First-principles data

Within r2SCAN+U, TiGaSc2O5 [P2/c] is found to have a density of 4.12 g/cc, a formation energy with respect to competing phases of 73 meV atom⁻¹ and a DOS at E_F of 0.05 per eV per atom.

Within r2SCAN+rVV10, BiIn2Te [R-3m] is found to have a net magnetic moment μ of 0.00 μB per atom.

A silicon–oxygen divacancy in disilicon dinitride oxide [Cmc2_1] was studied in r²SCAN (remark: v_Si can rearrange into a lower defect), where its E_bind for V_O^0 + V_Si^0 ⇌ (V_O-V_Si)^0 (positive if bound) equals 3.47 eV and its E_bind for V_O^0 + V_Si^-1 ⇌ (V_O-V_Si)^-1 (positive if bound) equals 3.84 eV.

SrO2 [C2/c] was studied in r²SCAN, where its √⟨u²⟩ per Cartesian component for Sr at 0 K equals 0.040 Å and its √⟨u²⟩ per Cartesian component for O at 0 K equals 0.064 Å.

FeMnMg6O8 [P4/mmm] was studied in r2SCAN+U, where its ΔE_hull equals 27 meV atom⁻¹ and its density equals 4.11 g/cc.

GaCo6La12 [Im-3] was studied in r²SCAN, where its number of interstitial electrons per formula unit equals 0.59.

Within HSE06 + spin-orbit coupling, valence-band holes in Al2Zn2S5 [P2_1] is found to have a S at carrier concentration 1e+18 cm⁻³ and T = 900 K of 756 uV/K, a S at carrier concentration 1e+19 cm⁻³ and T = 900 K of 558 uV/K, a S at carrier concentration 1e+20 cm⁻³ and T = 900 K of 362 uV/K and a S at carrier concentration 1e+21 cm⁻³ and T = 900 K of 178 uV/K.

Within r²SCAN, Hf2BaF11 [Ibam] is found to have an average volume per atom of 17.7 Å³ per atom.

Bi2Ba6IBr3 [C2/m] was studied in r2SCAN+rVV10, where its per-atom electron population of the occupied Ba(5p) states equals 5.9, its band center ε_5p − E_F of occupied Ba states equals -14.95 eV, its per-atom electron population of the occupied Bi(6s) states equals 1.8, its band center ε_6s − E_F of occupied Bi states equals -10.43 eV, its per-atom electron population of the occupied Bi(6p) states equals 5.0 and its band center ε_6p − E_F of occupied Bi states equals -1.96 eV.

Within r2SCAN + spin-orbit coupling, SnVI4 [C2/m] is found to have a spin part of the magnetisation of 0.16 T.

Mg on In's site in CuAu-ordered InGaSb2 [P-4m2] was studied in the study of a defect (r2SCAN+rVV10, against HSE06's band edges), where its defect formation energy for a midgap Fermi level, minimized over the allowed atomic chemical potentials equals 0.39 eV.

Within r²SCAN, Sn4RhCo [I4/mcm] is found to have an average volume per atom of 19.8 Å³ per atom.

The (10-11) surface of Ti3In2 [R-3m] (7.8 Å film) was studied in HSE, where its computed band gap equals 0.00 eV.

Within r²SCAN, Y3CSb [Cmmm] is found to have an average Bader charge of Y of 1.46 e, an average Bader charge of C of -2.38 e and an average Bader charge of Sb of -2.00 e.

Rb3BS3 [P21/c] (at 300 K) was studied in r2SCAN+rVV10, where its size of cubic forces relative to harmonic forces in per cent for classical thermal motion equals 20, its 4ph percentage of the scattering rate of heat-carrying modes equals 14 and its coherence contribution to lattice thermal conductivity in percent equals 40.

hauerite (manganese disulfide) was studied in r2SCANh, where its isotropic shear modulus equals 38.8 GPa, its Young's modulus (isotropic average) equals 98.0 GPa, its Poisson's ratio of a randomly oriented polycrystal equals 0.261, its elastic tensor component C11 equals 123 GPa, its elastic tensor component C12 equals 41.0 GPa and its elastic tensor component C13 equals 41.0 GPa.